compound  symmetry  theory  result
Zn3CoAl8O16  P-4m2, #115  r2SCAN+U  gap slope with pressure 25.9 meV/GPa; calculated gap slope with log volume -5.51 eV; log moment slope with log volume 0.02; hydrostatic bulk modulus 213 GPa
Cs2B12Br12  R-3, #148  r2SCAN+rVV10  gap slope with pressure -6.3 meV/GPa; calculated gap slope with log volume 0.07 eV; calculated least direct gap slope with log volume 0.07 eV; hydrostatic bulk modulus 10.4 GPa
Hg3(PO4)Cl  P2_13, #198  r²SCAN  gap slope with pressure 41.9 meV/GPa; calculated gap slope with log volume -2.98 eV; calculated least direct gap slope with log volume -2.99 eV; hydrostatic bulk modulus 71.1 GPa